compound  theory  remark  high-frequency (clamped-ion) inverse interface capacitance [m²/F]  frozen-ion interfacial contribution to the equivalent oxide thickness [Å]
SiO2(101) (P41212) on top of WS2 monolayer  r²SCAN+rVV10  an idealized interface; this method failed its lab check  4.5  1.6